Computed values

Calculations on Li5ScSn6 [P2/m] with r²SCAN yield a unit cell volume of 249.6 Å³ and a number of formula units Z of 1.
Calculations on Al4P2AsSb [P-42m] with r²SCAN yield a unit cell volume (8 atoms) of 185.1 Å³.
With PBEsol, we obtain for Ag4Sc4SeTe7 [R3m] a unit cell volume (hexagonal axes, 48 atoms) of 1218 Å³.
Calculations on Al2BeS4 [Pnma] with r2SCANh yield a unit cell volume (28 atoms) of 462.3 Å³ and a volume per atom of 16.51 Å³.
Calculations on AgHg2InSe4 [Ama2] with PBEsol yield a unit cell volume of 900.7 Å³, a number of formula units Z of 4 and a volume per atom of 28.15 Å³.
With r2SCAN+D4+SOC, we obtain for Al5AsGaSb5 [P1] a unit cell volume of 334.3 Å³ and a number of atoms in the cell of 12.
Calculations on CoSSe [P2_13] with r²SCAN yield a unit cell volume (Z = 4) of 178.3 Å³.
With r2SCAN+rVV10, we obtain for Np2Rb2S6Zn [C2/m] a unit cell volume (22 atoms) of 628.1 Å³.